EuNi3 [R-3m]; r²SCAN; unit cell volume (hexagonal axes, Z = 3): 203.4 Å³; volume per atom: 16.95 Å³
Ca3ZnAl3Ge2 [P-62m]; MACE-MPA-0 (machine-learned potential); cell volume V (9 atoms): 188.8 Å³; volume per atom: 20.97 Å³
Sr2Pd4P3 [I-4m2]; r²SCAN; unit cell volume: 342.7 Å³; number of formula units Z: 2
SrCuNiZn2 [Cmcm]; r2SCAN+rVV10; unit-cell volume: 354.8 Å³; number of formula units Z: 4
LuGa2 [P6/mmm]; r2SCAN+SOC; cell volume: 56.20 Å³; number of formula units Z: 1
CoNi4Al5 [P3m1]; PBEsol; conventional cell volume (10 atoms): 124.9 Å³
TaNbTiSi6 [P2]; r²SCAN; volume of the unit cell (Z = 1): 128.8 Å³; volume per atom: 14.31 Å³
LaCu3Sb2 [P2_1/m]; r2SCAN+rVV10; conventional cell volume (Z = 12): 1474 Å³
K3LiPr4Pd24O32 [Imm2]; r²SCAN; unit-cell volume (128 atoms): 1583 Å³; volume per atom: 12.37 Å³
ScV2Ga4 [I4/mmm]; r²SCAN; cell volume V (14 atoms): 214.2 Å³
TaRhSi [Pnma]; r²SCAN; volume of the unit cell (Z = 4): 173.9 Å³
In4AlN3P2 [R3m]; PET-OMat-S (machine-learned potential); volume of the conventional unit cell (hexagonal axes, Z = 3): 556.5 Å³
HfTlAlBi2 [P-4m2]; PET-OMAD-S (machine-learned potential); cell volume: 154.8 Å³; number of atoms in the cell: 5; volume per atom: 30.96 Å³
Sc2ZrSi2 [P4/mbm]; r²SCAN; cell volume V (Z = 2): 191.8 Å³
Sr8ScV3O16 [P-1]; r2SCAN+U; unit-cell volume (Z = 1): 378.8 Å³
LiSrAlAs2 [I-4m2]; r²SCAN; unit cell volume: 215.7 Å³; number of atoms in the cell: 10